| Formula | Space group | Case | Functional | Remark | Result |
|---|---|---|---|---|---|
| Mg2P2Se6 | R-3 | conduction electrons | r2SCAN + SOC | - | Seebeck coefficient at 600 K and a carrier concentration of 1e+18 cm⁻³ -668 μV K⁻¹; Seebeck coefficient at 600 K and a carrier concentration of 1e+19 cm⁻³ -470 μV K⁻¹; Seebeck coefficient at 600 K and a carrier concentration of 1e+20 cm⁻³ -274 μV K⁻¹; Seebeck coefficient at 600 K and a carrier concentration of 1e+21 cm⁻³ -108 μV K⁻¹ |
| BaSn2O3 | C2/c | conduction electrons | HSE06 + SOC | - | Seebeck coefficient at 600 K and a carrier concentration of 1e+18 cm⁻³ -638 μV K⁻¹; Seebeck coefficient at 600 K and a carrier concentration of 1e+19 cm⁻³ -439 μV K⁻¹; Seebeck coefficient at 600 K and a carrier concentration of 1e+20 cm⁻³ -241 μV K⁻¹; Seebeck coefficient at 600 K and a carrier concentration of 1e+21 cm⁻³ -61 μV K⁻¹ |
| Ca3Al2O6 (tricalcium aluminate) | I4/mmm | conduction electrons | r2SCAN + SOC | - | Seebeck coefficient at 600 K and a carrier concentration of 1e+18 cm⁻³ -630 μV K⁻¹; Seebeck coefficient at 600 K and a carrier concentration of 1e+19 cm⁻³ -434 μV K⁻¹; Seebeck coefficient at 600 K and a carrier concentration of 1e+20 cm⁻³ -247 μV K⁻¹; Seebeck coefficient at 600 K and a carrier concentration of 1e+21 cm⁻³ -85 μV K⁻¹ |
| AgGaSiO4 | I-4 | electrons | r2SCAN + SOC | - | Seebeck coefficient at 600 K and a carrier concentration of 1e+18 cm⁻³ -466 μV K⁻¹; Seebeck coefficient at 600 K and a carrier concentration of 1e+19 cm⁻³ -272 μV K⁻¹; Seebeck coefficient at 600 K and a carrier concentration of 1e+20 cm⁻³ -105 μV K⁻¹ |
| SrZnF4 | I41/a | p-type carriers | HSE06 + SOC | The holes are so heavy that they may hop rather than move in bands, which the calculation assumes | Seebeck coefficient at 600 K and a carrier concentration of 1e+18 cm⁻³ 810 μV K⁻¹; Seebeck coefficient at 600 K and a carrier concentration of 1e+19 cm⁻³ 612 μV K⁻¹; Seebeck coefficient at 600 K and a carrier concentration of 1e+20 cm⁻³ 415 μV K⁻¹; Seebeck coefficient at 600 K and a carrier concentration of 1e+21 cm⁻³ 226 μV K⁻¹ |
| NaCdSb | Pnma | electrons | r2SCAN + SOC | The undoped crystal's own electrons and holes change the coefficient by 10 μV/K or more up to 10¹⁹ per cm³ at 600 K and up to 10¹⁹ at 900 K, and the second set's often at heavier doping and lower temperature too. Those values hang on the gap, and on giving electrons and holes the same relaxation time. r2SCAN usually makes a gap too narrow. HSE06 gives these bands a gap of 0.43 eV | Seebeck coefficient at 600 K and a carrier concentration of 1e+18 cm⁻³ -231 μV K⁻¹; Seebeck coefficient at 600 K and a carrier concentration of 1e+19 cm⁻³ -250 μV K⁻¹; Seebeck coefficient at 600 K and a carrier concentration of 1e+20 cm⁻³ -112 μV K⁻¹; Seebeck coefficient at 600 K and a carrier concentration of 1e+21 cm⁻³ -60 μV K⁻¹ |
| ordered Mg0.5Cd0.5O | R-3m | p-type carriers | r2SCAN + SOC | - | Seebeck coefficient at 600 K and a carrier concentration of 1e+18 cm⁻³ 857 μV K⁻¹; Seebeck coefficient at 600 K and a carrier concentration of 1e+19 cm⁻³ 659 μV K⁻¹; Seebeck coefficient at 600 K and a carrier concentration of 1e+20 cm⁻³ 460 μV K⁻¹; Seebeck coefficient at 600 K and a carrier concentration of 1e+21 cm⁻³ 263 μV K⁻¹ |
| MgCd2Te3 | Cc | conduction electrons | HSE06 + SOC | - | Seebeck coefficient at 600 K and a carrier concentration of 1e+18 cm⁻³ -331 μV K⁻¹; Seebeck coefficient at 600 K and a carrier concentration of 1e+19 cm⁻³ -152 μV K⁻¹; Seebeck coefficient at 600 K and a carrier concentration of 1e+20 cm⁻³ -47 μV K⁻¹ |
| thenardite-type cadmium orthosilicate | - | p-type carriers | HSE06 + SOC | - | Seebeck coefficient at 600 K and a carrier concentration of 1e+18 cm⁻³ 818 μV K⁻¹; Seebeck coefficient at 600 K and a carrier concentration of 1e+19 cm⁻³ 620 μV K⁻¹; Seebeck coefficient at 600 K and a carrier concentration of 1e+20 cm⁻³ 424 μV K⁻¹; Seebeck coefficient at 600 K and a carrier concentration of 1e+21 cm⁻³ 239 μV K⁻¹ |
| K3NO4 (potassium orthonitrate) | Pnma | p-type carriers | r2SCAN + SOC | The holes are so heavy that they may hop rather than move in bands, which the calculation assumes | Seebeck coefficient at 600 K and a carrier concentration of 1e+18 cm⁻³ 872 μV K⁻¹; Seebeck coefficient at 600 K and a carrier concentration of 1e+19 cm⁻³ 674 μV K⁻¹; Seebeck coefficient at 600 K and a carrier concentration of 1e+20 cm⁻³ 475 μV K⁻¹; Seebeck coefficient at 600 K and a carrier concentration of 1e+21 cm⁻³ 276 μV K⁻¹ |
| MgGeP2 (magnesium germanium phosphide) | P-4m2 | conduction electrons | HSE06 + SOC | - | Seebeck coefficient at 600 K and a carrier concentration of 1e+18 cm⁻³ -477 μV K⁻¹; Seebeck coefficient at 600 K and a carrier concentration of 1e+19 cm⁻³ -283 μV K⁻¹; Seebeck coefficient at 600 K and a carrier concentration of 1e+20 cm⁻³ -118 μV K⁻¹ |
| ordered Mg0.4Cd0.2Zn0.4Se | Imm2 | conduction electrons | r2SCAN + SOC | - | Seebeck coefficient at 600 K and a carrier concentration of 1e+18 cm⁻³ -356 μV K⁻¹; Seebeck coefficient at 600 K and a carrier concentration of 1e+19 cm⁻³ -172 μV K⁻¹; Seebeck coefficient at 600 K and a carrier concentration of 1e+20 cm⁻³ -53 μV K⁻¹ |